Within rMS-RPBEl, Rh substituting for Mg in wurtzite MgTe in P63mc (1 in 18) is found to have a net spin magnetization integrated over the cell of 3.001 μ_B and a largest atomic spin magnetic moment of 1.669 μ_B.

Within HSE06 + SOC, MgAl2Si2 in No. 164 is found to have an intrinsic carrier concentration at 300 K of 2.8e+20 cm^-3, an intrinsic carrier concentration at 600 K of 3.2e+20 cm^-3 and an intrinsic carrier concentration at 900 K of 3.8e+20 cm^-3.

Ce7Rh3 in P63mc was studied in DFT (r2SCAN), where its PDOS(EF) of cerium 5d orbitals per eV per atom of Ce equals 0.79, its PDOS(EF) of cerium 4f orbitals per eV per atom of Ce equals 1.45 and its PDOS(EF) of rhodium 4d orbitals per eV per atom of Rh equals 0.19.

Ag2SiSe3 in No. 14 was studied in r2SCAN + SOC (remark: The undoped crystal's own electrons and holes change the coefficient by 10 μV/K or more up to 10¹⁸ per cm³ at 900 K, and the second set's often at heavier doping and lower temperature too. Those values hang on the gap, and on giving electrons and holes the same relaxation time. r2SCAN usually makes a gap too narrow. HSE06 gives these bands a gap of 1.68 eV), where its intrinsic S(900 K) along the σ_max axis equals -555 uV/K, its zero-doping Seebeck coefficient at 900 K in the second most conductive principal direction equals -519 uV/K and its intrinsic S at T = 900 K along the principal axis with the smallest σ equals -582 uV/K.

TiMnPt2Ga2 in P-3m1 was studied in DFT (r2SCAN), where its calculated bandgap equals 0.0 eV.

MgHgZnS3 in No. 44 was studied in DFT (PBEsol), where its formation energy per atom equals -0.8 eV/atom.

Within hybrid DFT (HSE06), a (10-1)-oriented Lu6Ge4O17 surface in No. 13 (top layer O (out of LuO3), then O, Ge, Lu, 2 O, LuO2 (out of LuO3) and LuO, from the bulk band edges) is found to have a surface ionisation energy of 8.1 eV.

Within r2SCAN with HSE06 band edges, a H interstitial (H_i) in ilmenite magnesium titanate is found to have a (+/0) donor level above the valence band of 4.14 eV and a (+/0) donor level below the conduction band of 1.17 eV.

Within PET-OMAD-S (machine-learned potential), Sr2MgTe3 in No. 164 is found to have a C44 of 28.50 GPa, an isotropic Poisson ratio (VRH) of 0.257, a longitudinal wave speed cL in a polycrystal of 3.733 km s⁻¹, a transverse wave speed cT in a polycrystalline solid of 2.136 km s⁻¹ and a Debye temperature ΘD from the average sound velocity of 221.9 K.

LaFeC2 in P41 was studied in DFT (r2SCAN), where its EFG Vzz (La) equals 3.76 ×10²¹ V/m², its (Vxx − Vyy)/Vzz at the La site equals 0.87, its La quadrupolar coupling constant CQ (absolute value) equals 18.7 MHz, its highest pure quadrupole resonance frequency of lanthanum equals 3.69 MHz, its EFG Vzz (Fe) equals 8.75 ×10²¹ V/m² and its (Vxx − Vyy)/Vzz at the Fe site equals 0.73.

A Co interstitial (Co_i) in amorphous Al0.4O0.6 was studied in hybrid DFT (HSE06) (remark: this method failed its lab check; a learned potential made the glass), where its std. dev. of the +2/+1 charge transition level (above VBM, over sites) equals 0.31 eV and its std. dev. of the +1/0 charge transition level (above VBM, over sites) equals 0.22 eV.

Within GW (G0W0 from r2SCAN), HgGa4As4S in No. 160 is found to have a calculated smallest valence-to-conduction band separation at the same k-point of 1.09 eV, a quasiparticle residue at the top of the valence band of 0.76, a QP renormalization factor Z_CBM of 0.77, a bandgap calculated with spin–orbit coupling (SOC) of 1.00 eV and a calculated Eg^dir (with SOC) of 1.00 eV.

Within r2SCAN, for the best-conducting or the mean polarisation, Ta3Si2 in No. 127 (remark: above a zero of ε1 at 1.38 eV that is too damped to count) is found to have a first plasmon energy Ep (best-conducting or mean polarisation) of 21.12 eV.

Within DFT (r2SCAN), Ca2MgAg in No. 123 is found to have an EFG Vzz (Ca) of 0.13 ×10²¹ V/m², a (Vxx − Vyy)/Vzz at the Ca site of 0.00, a Ca quadrupolar coupling constant CQ (absolute value) of 0.127 MHz, a highest pure quadrupole resonance frequency of calcium of 0.027 MHz, an EFG Vzz (Mg) of 0.07 ×10²¹ V/m² and a (Vxx − Vyy)/Vzz at the Mg site of 0.00.

Within DFT (PBEsol), CsLuCl2Br2 in No. 160 is found to have a formation energy per atom of -2.0 eV/atom.

Within DFT (r2SCAN), InGaSnO5 in No. 10 is found to have a bulk modulus B of 157 GPa.